DFT results

cubic W2Co21B6 (Fm-3m) / r²SCAN / specific heat capacity at 300 K 0.377 kJ/(kg K) / electronic heat capacity 17 J/(mol K)
tetragonal Ba3Si4 (P42/mnm) / r²SCAN / specific heat capacity at 300 K 0.315 kJ/(kg K) / electronic heat capacity 0.7 J/(mol K)